Computed values

crystal & space group & theory & result \\
\hline
rubidium hexafluorohafnate (Rb$_2$HfF$_6$) & P$\bar{3}$m1 & r²SCAN & cell volume V 154.2 Å³; number of formula units Z 1; volume per atom 17.13 Å³ \\
gamma-CuTi-type TiAg & - & B3LYP & cell volume 71.88 Å³; number of formula units Z 2 \\
Nb$_6$AlPb & P4/nmm & r²SCAN & unit-cell volume 307.2 Å³; number of atoms in the cell 16; volume per atom 19.20 Å³ \\
In$_7$PAs$_4$Sb$_2$ & R3m & HSE & cell volume V (hexagonal axes) 1254 Å³; number of formula units Z 3; volume per atom 29.87 Å³ \\
NiRuRh$_4$ & Pmmm & r²SCAN & conventional cell volume 79.68 Å³; number of atoms in the cell 6; volume per atom 13.28 Å³ \\
Mn2As5P3 & P1 & GGA-PBEsol & cell volume 163.2 Å³; number of formula units Z 1; volume per atom 16.32 Å³ \\
mercury(II) bromide iodide (HgIBr) & Pnma & r2SCAN+D4 & conventional cell volume 438.2 Å³; number of formula units Z 4 \\
Au2PtIn & I4/mmm & r²SCAN & conventional cell volume 141.0 Å³; number of atoms in the cell 8 \\
GeHf$_5$N$_8$ & Pm & GGA-PBE & cell volume V (14 atoms) 216.9 Å³ \\
CoVO$_4$ & Imma & r2SCAN+U & unit-cell volume (24 atoms) 224.6 Å³ \\
Na$_3$YIn$_2$S$_6$ & C2/m & r²SCAN & cell volume (Z = 2) 516.7 Å³; volume per atom 21.53 Å³ \\
ZnMnSnF$_6$ & P$\bar{3}$1c & r2SCAN+U & unit-cell volume 261.0 Å³; number of formula units Z 2 \\
BaFeCoP2 & I-4m2 & r²SCAN & cell volume V (Z = 2) 176.2 Å³ \\
Ni$_5$Ir & P4/mmm & r²SCAN & conventional cell volume 68.16 Å³; number of atoms in the cell 6 \\
Zn$_3$HgS$_4$ & P$\bar{4}$3m & GGA-PBEsol & unit cell volume 165.3 Å³; number of formula units Z 1 \\
PON & R32 & GGA-PBE & volume of the conventional unit cell (hexagonal axes) 391.5 Å³; number of formula units Z 9; volume per atom 14.50 Å³ \\